{"compound": "Sn4SbP2", "space_group": "R-3m, #166", "method": "r2SCAN+rVV10", "plasma frequency ω_p [eV]": 4.71, "Fermi velocity v_F (rms) [×10⁵ m/s]": 8.67, "λ × ρ_0 [×10⁻¹⁶ Ω m²]": 20.6, "ω_p,min [eV]": 3.49, "ω_p,max [eV]": 5.22, "resistivity–mean free path product along the best axis [×10⁻¹⁶ Ω m²]": 17.2}
{"compound": "MnSbTe", "space_group": "P21/c, #14", "method": "r2SCAN+rVV10", "plasma frequency ω_p [eV]": 2.05, "Fermi velocity v_F (rms) [×10⁵ m/s]": 4.17, "λ × ρ_0 [×10⁻¹⁶ Ω m²]": 55.3, "ω_p,min [eV]": 1.79, "ω_p,max [eV]": 2.43, "resistivity–mean free path product along the best axis [×10⁻¹⁶ Ω m²]": 43.3}
{"compound": "Os2ScK3O9", "space_group": "P-3m1, #164", "method": "r2SCAN", "plasma frequency ω_p [eV]": 2.89, "Fermi velocity v_F (rms) [×10⁵ m/s]": 3.80, "λ × ρ_0 [×10⁻¹⁶ Ω m²]": 22.8, "ω_p,min [eV]": 1.36, "ω_p,max [eV]": 3.41, "resistivity–mean free path product along the best axis [×10⁻¹⁶ Ω m²]": 16.4}
{"compound": "Ga4Au3PdSr2", "space_group": "P-4m2, #115", "method": "r2SCAN", "plasma frequency ω_p [eV]": 4.83, "Fermi velocity v_F (rms) [×10⁵ m/s]": 6.47, "λ × ρ_0 [×10⁻¹⁶ Ω m²]": 14.5, "ω_p,min [eV]": 3.36, "ω_p,max [eV]": 5.41, "resistivity–mean free path product along the best axis [×10⁻¹⁶ Ω m²]": 11.4}
{"compound": "V2Te3", "space_group": "P21/m, #11", "method": "r2SCAN", "plasma frequency ω_p [eV]": 0.74, "Fermi velocity v_F (rms) [×10⁵ m/s]": 1.81, "λ × ρ_0 [×10⁻¹⁶ Ω m²]": 251, "ω_p,min [eV]": 0.66, "ω_p,max [eV]": 0.86, "resistivity–mean free path product along the best axis [×10⁻¹⁶ Ω m²]": 219}
{"compound": "ScMg4Pt5", "space_group": "P4/mmm", "method": "r2SCAN", "plasma frequency ω_p [eV]": 6.01, "Fermi velocity v_F (rms) [×10⁵ m/s]": 8.94, "λ × ρ_0 [×10⁻¹⁶ Ω m²]": 12.7, "ω_p,min [eV]": 4.76, "ω_p,max [eV]": 6.55, "resistivity–mean free path product along the best axis [×10⁻¹⁶ Ω m²]": 10.9}
{"compound": "InAu11Ba", "space_group": "C2/m, #12", "method": "r2SCAN", "plasma frequency ω_p [eV]": 4.66, "Fermi velocity v_F (rms) [×10⁵ m/s]": 7.75, "λ × ρ_0 [×10⁻¹⁶ Ω m²]": 18.6, "ω_p,min [eV]": 3.91, "ω_p,max [eV]": 5.27, "resistivity–mean free path product along the best axis [×10⁻¹⁶ Ω m²]": 15.0}
{"compound": "InPt4Sc3", "space_group": "R-3m, #166", "method": "r2SCAN", "plasma frequency ω_p [eV]": 5.26, "Fermi velocity v_F (rms) [×10⁵ m/s]": 6.15, "λ × ρ_0 [×10⁻¹⁶ Ω m²]": 11.6, "ω_p,min [eV]": 5.09, "ω_p,max [eV]": 5.35, "resistivity–mean free path product along the best axis [×10⁻¹⁶ Ω m²]": 11.2}
{"compound": "Mn5CrV4", "space_group": "P4/mmm, #123", "method": "r2SCAN", "plasma frequency ω_p [eV]": 4.19, "Fermi velocity v_F (rms) [×10⁵ m/s]": 3.96, "λ × ρ_0 [×10⁻¹⁶ Ω m²]": 14.1, "ω_p,min [eV]": 4.08, "ω_p,max [eV]": 4.41, "resistivity–mean free path product along the best axis [×10⁻¹⁶ Ω m²]": 13.7}
{"compound": "Rb3KHg2F9", "space_group": "P-3m1", "method": "r2SCAN", "plasma frequency ω_p [eV]": 0.59, "Fermi velocity v_F (rms) [×10⁵ m/s]": 1.15, "λ × ρ_0 [×10⁻¹⁶ Ω m²]": 190, "ω_p,min [eV]": 0.36, "ω_p,max [eV]": 0.67, "resistivity–mean free path product along the best axis [×10⁻¹⁶ Ω m²]": 157}
{"compound": "SnAu2Ag9", "space_group": "P4/mmm, #123", "method": "r2SCAN", "plasma frequency ω_p [eV]": 6.92, "Fermi velocity v_F (rms) [×10⁵ m/s]": 10.8, "λ × ρ_0 [×10⁻¹⁶ Ω m²]": 11.7, "ω_p,min [eV]": 6.65, "ω_p,max [eV]": 7.05, "resistivity–mean free path product along the best axis [×10⁻¹⁶ Ω m²]": 11.0}
{"compound": "C24H12Cl4N4O2S8", "space_group": "P-1, #2", "method": "r2SCAN+rVV10", "plasma frequency ω_p [eV]": 1.02, "Fermi velocity v_F (rms) [×10⁵ m/s]": 2.32, "λ × ρ_0 [×10⁻¹⁶ Ω m²]": 118, "ω_p,min [eV]": 0.05, "ω_p,max [eV]": 1.74, "resistivity–mean free path product along the best axis [×10⁻¹⁶ Ω m²]": 41.4}
{"compound": "YHfCo4", "space_group": "F-43m", "method": "r2SCAN", "plasma frequency ω_p [eV]": 3.47, "Fermi velocity v_F (rms) [×10⁵ m/s]": 2.90, "λ × ρ_0 [×10⁻¹⁶ Ω m²]": 13.7, "current spin polarisation P [%]": 41}
{"compound": "BaRb2Cs3Br6", "space_group": "C2/m, #12", "method": "r2SCAN+rVV10", "plasma frequency ω_p [eV]": 1.85, "Fermi velocity v_F (rms) [×10⁵ m/s]": 3.89, "λ × ρ_0 [×10⁻¹⁶ Ω m²]": 59.6, "ω_p,min [eV]": 1.34, "ω_p,max [eV]": 2.20, "resistivity–mean free path product along the best axis [×10⁻¹⁶ Ω m²]": 44.9}
{"compound": "Ga3ZnTi4", "space_group": "Fmmm, #69", "method": "r2SCAN", "plasma frequency ω_p [eV]": 4.00, "Fermi velocity v_F (rms) [×10⁵ m/s]": 3.75, "λ × ρ_0 [×10⁻¹⁶ Ω m²]": 11.9, "ω_p,min [eV]": 3.41, "ω_p,max [eV]": 4.33, "resistivity–mean free path product along the best axis [×10⁻¹⁶ Ω m²]": 10.3}
{"compound": "Nb2TaSe4", "space_group": "C2/m, #12", "method": "r2SCAN", "plasma frequency ω_p [eV]": 2.19, "Fermi velocity v_F (rms) [×10⁵ m/s]": 3.50, "λ × ρ_0 [×10⁻¹⁶ Ω m²]": 37.0, "ω_p,min [eV]": 1.39, "ω_p,max [eV]": 2.80, "resistivity–mean free path product along the best axis [×10⁻¹⁶ Ω m²]": 23.0}
{"compound": "Pt6CuGa", "space_group": "P4/mmm", "method": "r2SCAN", "plasma frequency ω_p [eV]": 5.71, "Fermi velocity v_F (rms) [×10⁵ m/s]": 4.19, "λ × ρ_0 [×10⁻¹⁶ Ω m²]": 7.09, "ω_p,min [eV]": 5.68, "ω_p,max [eV]": 5.76, "resistivity–mean free path product along the best axis [×10⁻¹⁶ Ω m²]": 6.97}
{"compound": "Y2RuZn3", "space_group": "R-3m", "method": "r2SCAN", "plasma frequency ω_p [eV]": 4.52, "Fermi velocity v_F (rms) [×10⁵ m/s]": 5.25, "λ × ρ_0 [×10⁻¹⁶ Ω m²]": 13.0, "ω_p,min [eV]": 3.90, "ω_p,max [eV]": 4.80, "resistivity–mean free path product along the best axis [×10⁻¹⁶ Ω m²]": 11.6}
{"compound": "AuPdZr2", "space_group": "P4/mmm, #123", "method": "r2SCAN", "plasma frequency ω_p [eV]": 6.51, "Fermi velocity v_F (rms) [×10⁵ m/s]": 5.72, "λ × ρ_0 [×10⁻¹⁶ Ω m²]": 6.92, "ω_p,min [eV]": 6.35, "ω_p,max [eV]": 6.59, "resistivity–mean free path product along the best axis [×10⁻¹⁶ Ω m²]": 6.66}
{"compound": "NiNbHf2", "space_group": "P4/mmm, #123", "method": "r2SCAN", "plasma frequency ω_p [eV]": 4.69, "Fermi velocity v_F (rms) [×10⁵ m/s]": 4.09, "λ × ρ_0 [×10⁻¹⁶ Ω m²]": 9.70, "ω_p,min [eV]": 3.23, "ω_p,max [eV]": 5.27, "resistivity–mean free path product along the best axis [×10⁻¹⁶ Ω m²]": 7.78}
{"compound": "Sc2MgBi", "space_group": "P4/mmm", "method": "r2SCAN", "plasma frequency ω_p [eV]": 0.83, "Fermi velocity v_F (rms) [×10⁵ m/s]": 2.18, "λ × ρ_0 [×10⁻¹⁶ Ω m²]": 205, "ω_p,min [eV]": 0.76, "ω_p,max [eV]": 0.96, "resistivity–mean free path product along the best axis [×10⁻¹⁶ Ω m²]": 182}
{"compound": "HoNi2P2", "space_group": "I4/mmm", "method": "r2SCAN", "plasma frequency ω_p [eV]": 4.23, "Fermi velocity v_F (rms) [×10⁵ m/s]": 5.55, "λ × ρ_0 [×10⁻¹⁶ Ω m²]": 15.8, "ω_p,min [eV]": 4.04, "ω_p,max [eV]": 4.59, "resistivity–mean free path product along the best axis [×10⁻¹⁶ Ω m²]": 13.2}
{"compound": "Ga3AgPt12", "space_group": "P4/mmm, #123", "method": "r2SCAN", "plasma frequency ω_p [eV]": 4.16, "Fermi velocity v_F (rms) [×10⁵ m/s]": 3.21, "λ × ρ_0 [×10⁻¹⁶ Ω m²]": 10.3, "ω_p,min [eV]": 3.36, "ω_p,max [eV]": 4.50, "resistivity–mean free path product along the best axis [×10⁻¹⁶ Ω m²]": 8.86}
{"compound": "Au2RhCoLa8", "space_group": "P2/m, #10", "method": "r2SCAN", "plasma frequency ω_p [eV]": 2.41, "Fermi velocity v_F (rms) [×10⁵ m/s]": 2.54, "λ × ρ_0 [×10⁻¹⁶ Ω m²]": 23.4, "ω_p,min [eV]": 2.02, "ω_p,max [eV]": 2.78, "resistivity–mean free path product along the best axis [×10⁻¹⁶ Ω m²]": 18.2}